DFT results

Crystal & Space group & Theory & Result \\
\hline
α-Li$_{2}$MnS$_{4}$Sn & - & r2SCAN meta-GGA & electron effective mass m$_{n}$* (density of states) 2.8 m_0; effective density of states in the conduction band at 300 K 1.2e+20 per cm³; energy of the next same-spin conduction band above the lowest conduction band 0.00 eV; effective mass (holes) 2.4 m_0; hole density-of-states effective mass 3.7 m_0; valence-band effective DOS at 300 K 1.8e+20 per cm³ \\
CsSrHF2 & P4/mmm & r2SCAN meta-GGA & electron effective mass m$_{n}$* (density of states) 1.5 m_0; effective density of states in the conduction band at 300 K 4.7e+19 per cm³; ΔE to next CB 0.55 eV; effective mass (holes) 0.90 m_0; hole density-of-states effective mass 1.6 m_0; valence-band effective DOS at 300 K 5.2e+19 per cm³ \\
rock-salt LaN & Fm-3m & r2SCAN meta-GGA & electron effective mass m$_{n}$* (density of states) 0.70 m_0; effective density of states in the conduction band at 300 K 1.5e+19 per cm³; ΔE to next CB 3.80 eV; effective mass (holes) 0.68 m_0; hole density-of-states effective mass 2.2 m_0; valence-band effective DOS at 300 K 8e+19 per cm³ \\
C$_{16}$H$_{17}$N$_{3}$O$_{3}$ & P$\bar{1}$ & r2SCAN+rVV10 & electron effective mass m$_{n}$* (density of states) 8.5 m_0; effective density of states in the conduction band at 300 K 6.2e+20 per cm³; ΔE to next CB 0.00 eV; effective mass (holes) 15 m_0; hole density-of-states effective mass 6.9 m_0; valence-band effective DOS at 300 K 4.6e+20 per cm³ \\
Mn$_{3}$O$_{14}$Sb$_{3}$Y$_{2}$ & C2/m & r2SCAN+U & electron effective mass m$_{n}$* (density of states) 5.2 m_0; effective density of states in the conduction band at 300 K 3e+20 per cm³; energy of the next same-spin conduction band above the lowest conduction band 1.35 eV; energy separation to the opposite-spin conduction band minimum 0.46 eV; effective mass (holes) 3.8 m_0; hole density-of-states effective mass 2.4 m_0 \\
CsK2Au3 & P4/mmm & r2SCAN meta-GGA & electron effective mass m$_{n}$* (density of states) 0.54 m_0; effective density of states in the conduction band at 300 K 9.9e+18 per cm³; ΔE to next CB 1.04 eV; effective mass (holes) 0.17 m_0; hole density-of-states effective mass 0.16 m_0; valence-band effective DOS at 300 K 1.6e+18 per cm³ \\
Ce$_{3}$K$_{3}$S$_{8}$U & R$\bar{3}$m & r2SCAN+rVV10 & electron effective mass m$_{n}$* (density of states) 7.7 m_0; effective density of states in the conduction band at 300 K 5.4e+20 per cm³; energy of the next same-spin conduction band above the lowest conduction band 0.12 eV; energy separation to the opposite-spin conduction band minimum 0.77 eV; hole density-of-states effective mass 21 m_0; valence-band effective DOS at 300 K 2.3e+21 per cm³ \\
cubic double perovskite Ba$_{2}$BiO$_{6}$Ta & - & r2SCAN meta-GGA & electron effective mass m$_{n}$* (density of states) 2.7 m_0; effective density of states in the conduction band at 300 K 1.1e+20 per cm³; ΔE to next CB 0.16 eV; effective mass (holes) 0.39 m_0; hole density-of-states effective mass 0.95 m_0; valence-band effective DOS at 300 K 2.3e+19 per cm³ \\